Computed values

formula & space group & system & theory & remark & result \\
\hline
non-crystalline BAlSiMgO$_{x}$ (B:Al:Si:Mg = 65:19:10:6) & - & - & r2SCAN with HSE06's shift & a learned potential made the glass & theoretical Tauc-plot optical bandgap 7.329 eV; refractive index at 633 nm 1.490 \\
AcZn$_{2}$VN$_{4}$ (actinium zinc vanadium nitride) & #121 & under uniaxial strain of +1% in the [001] direction & r²SCAN & - & unit cell dimension a 5.354 Å; unit-cell parameter c 7.422 Å; crystal density 7.254 g/cm3; mean nearest-neighbour distance 1.980 Å; shortest bond length from Zn to its first coordination sphere 2.089 Å; first-shell Zn bond distance (max.) 2.089 Å \\